K5IO6 (No. 12) / DFT-r2SCAN / formation energy from the elements -1.37 eV atom⁻¹